First-principles data

Calculations on SnSiC [Cm, monoclinic] with HSE06 yield a unit cell volume of 199.0 Å³ and a number of formula units Z of 4.